Computed values

Ga6Mg2Ge (Immm) by r2SCAN meta-GGA => field gradient Vzz (Mg) -0.31 ×10²¹ V/m², field gradient's asymmetry (Mg) 0.84, quadrupole coupling size (Mg) 1.47 MHz, highest NQR line (Mg) 0.400 MHz, field gradient Vzz (Ge) -6.17 ×10²¹ V/m², field gradient's asymmetry (Ge) 0.74
Zr3I2Br4 (P3m1) by r2SCAN+rVV10 shifted to the HSE06 gap => computed onset above band gap 0.81 eV, onset of direct absorption at 10 per μm 1.70 eV, efficiency of an ideal solar cell 0.5 μm thick by direct absorption 11.4 %